Calculated properties

MoSe3TeW in P-6m2 | r2SCAN+rVV10 and r2SCAN | largest longitudinal piezoelectric stress constant: 0.13 C/m2 | max. longitudinal piezo coefficient d: 0.9 pC/N | highest shear-mode piezoelectric charge coefficient: 1.9 pC/N | hydrostatic d coefficient magnitude: 0.0 pC/N | maximum longitudinal piezoelectric voltage coefficient: 6.1 mV m/N | maximum k_t²: 0.1 %
Ca4O19Ta6 in I23 | r2SCAN meta-GGA | largest longitudinal piezoelectric stress constant: 0.99 C/m2 | max. longitudinal piezo coefficient d: 31.9 pC/N | highest shear-mode piezoelectric charge coefficient: 55.3 pC/N | hydrostatic d coefficient magnitude: 0.0 pC/N | maximum longitudinal piezoelectric voltage coefficient: 85.2 mV m/N | maximum k_t²: 2.4 %
ScGeTaO6 in P42nm | r2SCAN meta-GGA | largest longitudinal piezoelectric stress constant: 0.85 C/m2 | max. longitudinal piezo coefficient d: 3.0 pC/N | highest shear-mode piezoelectric charge coefficient: 6.5 pC/N | hydrostatic d coefficient magnitude: 2.6 pC/N | maximum longitudinal piezoelectric voltage coefficient: 14.0 mV m/N | maximum k_t²: 0.9 %
Cd3SSe2 in Cc | r2SCAN+rVV10 and r2SCAN | largest longitudinal piezoelectric stress constant: 0.30 C/m2 | max. longitudinal piezo coefficient d: 6.6 pC/N | highest shear-mode piezoelectric charge coefficient: 11.5 pC/N | hydrostatic d coefficient magnitude: 0.0 pC/N | maximum longitudinal piezoelectric voltage coefficient: 75.8 mV m/N | maximum k_t²: 1.2 %
AlMnO8W2 in Pc | r2SCAN+U and HSE06 | largest longitudinal piezoelectric stress constant: 0.73 C/m2 | max. longitudinal piezo coefficient d: 2.5 pC/N | highest shear-mode piezoelectric charge coefficient: 4.8 pC/N | hydrostatic d coefficient magnitude: 1.6 pC/N | maximum longitudinal piezoelectric voltage coefficient: 16.0 mV m/N | maximum k_t²: 0.8 %
C3H3LiMnO6 in P213 | r2SCAN+U+rVV10 and HSE06 | largest longitudinal piezoelectric stress constant: 0.15 C/m2 | max. longitudinal piezo coefficient d: 7.6 pC/N | highest shear-mode piezoelectric charge coefficient: 13.2 pC/N | hydrostatic d coefficient magnitude: 0.0 pC/N | maximum longitudinal piezoelectric voltage coefficient: 175 mV m/N | maximum k_t²: 1.7 %
CaF8Zn3 in Cm | r2SCAN meta-GGA | largest longitudinal piezoelectric stress constant: 0.96 C/m2 | max. longitudinal piezo coefficient d: 10.0 pC/N | highest shear-mode piezoelectric charge coefficient: 11.4 pC/N | hydrostatic d coefficient magnitude: 7.0 pC/N | maximum longitudinal piezoelectric voltage coefficient: 113 mV m/N | maximum k_t²: 8.8 %
CuGaTe4Zn2 in I-42m | r2SCAN+rVV10 and r2SCAN | largest longitudinal piezoelectric stress constant: 0.08 C/m2 | max. longitudinal piezo coefficient d: 1.1 pC/N | highest shear-mode piezoelectric charge coefficient: 1.9 pC/N | hydrostatic d coefficient magnitude: 0.0 pC/N | maximum longitudinal piezoelectric voltage coefficient: 10.8 mV m/N | maximum k_t²: 0.1 %
Ca2CdP2 in Cmc21 | r2SCAN meta-GGA | largest longitudinal piezoelectric stress constant: 0.66 C/m2 | max. longitudinal piezo coefficient d: 15.6 pC/N | highest shear-mode piezoelectric charge coefficient: 21.3 pC/N | hydrostatic d coefficient magnitude: 5.4 pC/N | maximum longitudinal piezoelectric voltage coefficient: 96.1 mV m/N | maximum k_t²: 4.3 %
Ag3BiS3 in R3c | r2SCAN meta-GGA | largest longitudinal piezoelectric stress constant: 0.83 C/m2 | max. longitudinal piezo coefficient d: 43.1 pC/N | highest shear-mode piezoelectric charge coefficient: 48.8 pC/N | hydrostatic d coefficient magnitude: 22.7 pC/N | maximum longitudinal piezoelectric voltage coefficient: 290 mV m/N | maximum k_t²: 15.4 %
BiMg2O6Rh in R3 | r2SCAN meta-GGA | largest longitudinal piezoelectric stress constant: 0.43 C/m2 | max. longitudinal piezo coefficient d: 1.6 pC/N | highest shear-mode piezoelectric charge coefficient: 2.6 pC/N | hydrostatic d coefficient magnitude: 2.6 pC/N | maximum longitudinal piezoelectric voltage coefficient: 10.0 mV m/N | maximum k_t²: 0.4 %
AsBe2P3Sn2 in C2 | r2SCAN meta-GGA | largest longitudinal piezoelectric stress constant: 0.09 C/m2 | max. longitudinal piezo coefficient d: 0.6 pC/N | highest shear-mode piezoelectric charge coefficient: 1.0 pC/N | hydrostatic d coefficient magnitude: 0.4 pC/N | maximum longitudinal piezoelectric voltage coefficient: 5.5 mV m/N | maximum k_t²: 0.0 %
CuLa3S7Si in P63 | r2SCAN meta-GGA | largest longitudinal piezoelectric stress constant: 0.46 C/m2 | max. longitudinal piezo coefficient d: 9.2 pC/N | highest shear-mode piezoelectric charge coefficient: 12.4 pC/N | hydrostatic d coefficient magnitude: 1.3 pC/N | maximum longitudinal piezoelectric voltage coefficient: 62.2 mV m/N | maximum k_t²: 1.5 %
AlNOSr in Pca21 | r2SCAN meta-GGA | largest longitudinal piezoelectric stress constant: 0.76 C/m2 | max. longitudinal piezo coefficient d: 4.9 pC/N | highest shear-mode piezoelectric charge coefficient: 8.6 pC/N | hydrostatic d coefficient magnitude: 2.5 pC/N | maximum longitudinal piezoelectric voltage coefficient: 37.5 mV m/N | maximum k_t²: 1.8 %
Zn3BeS4 in P-43m | r2SCAN meta-GGA | largest longitudinal piezoelectric stress constant: 0.07 C/m2 | max. longitudinal piezo coefficient d: 0.6 pC/N | highest shear-mode piezoelectric charge coefficient: 1.0 pC/N | hydrostatic d coefficient magnitude: 0.0 pC/N | maximum longitudinal piezoelectric voltage coefficient: 8.0 mV m/N | maximum k_t²: 0.0 %
Cu4La4O4S3Se in P4mm | r2SCAN meta-GGA | largest longitudinal piezoelectric stress constant: 0.16 C/m2 | max. longitudinal piezo coefficient d: 1.7 pC/N | highest shear-mode piezoelectric charge coefficient: 4.1 pC/N | hydrostatic d coefficient magnitude: 0.8 pC/N | maximum longitudinal piezoelectric voltage coefficient: 9.7 mV m/N | maximum k_t²: 0.1 %